First-principles data

Compound, Symmetry, Case, Method, Remark, Result
barium bismuth oxide BaBiO3, #74, -, DFT (r2SCAN), -, Ba 5p electron count per atom (filled states) 5.9; DOS-weighted average of E − E_F over occupied Ba 5p states -12.34 eV; Bi 6s electron count per atom (filled states) 1.4; DOS-weighted average of E − E_F over occupied Bi 6s states -9.06 eV; Bi 6p electron count per atom (filled states) 1.2; DOS-weighted average of E − E_F over occupied Bi 6p states -5.07 eV
Rb2Ba2Mg7Ga4F24, #227, -, DFT (r2SCAN), -, orientationally averaged coefficient of linear thermal expansion α_L at 300 K from fully quasiharmonic r²SCAN calculations 24.5 ppm/K; fraction of the positive contribution to thermal expansion canceled by modes with negative Grüneisen parameters at 300 K (r2SCAN) 0.00 %
Co2Ni9Zn intermetallic, #123, -, DFT (r2SCAN), -, magnetic moment on the cobalt atom 2.04 μB; magnetic moment on the zinc atom -0.04 μB
Zn6S5Te, Cm, -1% uniaxial strain along [010], hybrid DFT (HSE06), -, lattice constant a 20.45 angstrom; unit-cell edge length b 3.886 angstrom; cell parameter along the c axis 6.818 angstrom; density ρ 4.428 g/cc; mean nearest-neighbour distance 2.366 angstrom; minimum first-shell distance around Zn 2.316 angstrom
LiVP2O7, P21, at 300 K, r²SCAN+U, -, upper cut-off frequency enclosing 50% of the integrated spectral thermal conductivity κ(ω) for 100 nm grains 75 cm⁻¹; upper cut-off frequency enclosing 90% of the integrated spectral thermal conductivity κ(ω) for 100 nm grains 216 cm⁻¹
strontium chromium oxide SrCrO4, #88, missing O atom, hybrid DFT (HSE06), further charges may be stable, (2+/+) level relative to the valence band maximum 2.21 eV; (2+/+) level's depth below the conduction band minimum 1.64 eV; (+/0) level relative to the valence band maximum 3.45 eV; (+/0) level's depth below the conduction band minimum 0.40 eV
scandium (0001) bonded to rhombohedral trifluoride-type aluminum fluoride (11−20), -, -, r²SCAN+rVV10, the interface didn't stay intact; this method failed its lab check, W_sep 1.57 J/m2; adhesion energy W_ad (capped at twice the metal's surface energy) 1.57 J/m2; θ_c 87 °
ZrNiGa intermetallic, #194, -, DFT-PBEsol, -, incompressibility 141 GPa